First-principles data

* Pd2In2O7 (Fd-3m, #227): r2SCAN convex hull distance ΔE_hull 0.0 meV per atom, E_coh per atom 4.17 eV/atom, calculated density 7.49 g/cm³
* Cs2CdSnSe4 (I-42m, #121): r²SCAN+rVV10 electric field gradient Vzz at Sn -3.96 ×10²¹ V/m², asymmetry parameter of the electric field gradient at Sn 0.00, electric field gradient Vzz at Se 29.5 ×10²¹ V/m², asymmetry parameter of the electric field gradient at Se 0.66
* AgCu2CoF8 (C2, #5): r²SCAN+U+rVV10 convex hull distance ΔE_hull 81 meV per atom, calculated density 5.20 g/cm³
* KAg3Te2 (C2/m, #12): r²SCAN+rVV10 (remark: has imaginary modes; without LO-TO splitting) highest Γ-point phonon frequency 160 1/cm
* BePH (C2/m, #12): r²SCAN+rVV10 P 3p PDOS per atom integrated over occupied states 3.6, phosphorus 3p band centre (filled states only, valence band top at zero) -3.43 eV, H 1s PDOS per atom integrated over occupied states 0.9, hydrogen 1s band centre (filled states only, valence band top at zero) -6.36 eV
* Pd3Te2 (Cmcm, #63): r2SCAN temperature coefficient of resistivity at 300 K 0.34 % per K, 77 K resistivity 8.2 uOhm cm, lowest 8 nm nanowire resistivity among the three axes at 300 K 38 uOhm cm, current-weighted carrier mean free path ℓ (300 K) 3.7 nm, τ_Drude (300 K) 5.5 fs, κel at 300 K from the Wiedemann–Franz relation 19 W/(m·K)
* ZrAgSn2 (P4/nmm, #129): r2SCAN critical temperature Tc (Coulomb pseudopotential μ* = 0.10) 1.0 K, critical temperature Tc (Coulomb pseudopotential μ* = 0.16) 0.21 K
* alpha-GdB3O6(11-1) surface, terminated by B (out of BO), with a half-occupied layer of O, B, O (out of BO) and O beneath, from the bulk band edges: r2SCAN surface ionisation energy 7.24 eV
* cubic ZnSe: HSE06 computed Eg 2.42 eV [observed: band gap 2.67 eV (300 K, direct)]
* TlYFeCl6 (C2, #5): r²SCAN+U+rVV10 effective mass of electrons 12.00 m_e
* Ti5Nb (Cmmm, #65): r2SCAN net magnetic moment μ 0.00 Bohr magnetons per atom
* Ni2Ga2Si (P-3m1): PET-OMat-S (machine-learned potential) formation enthalpy -0.38 eV/atom